At the r2SCAN level, La3O3(O2)2 in P21/m (remark: the magnetic order is undecided) shows a net moment of 1.0 μB/formula unit.